DFT results

At the PBEsol+DMFT level, SrMn<sub>2</sub>C<sub>2</sub> (I4/mmm, no. 139) shows an electronic heat capacity coefficient γ of 25.745 mJ/(mol K²).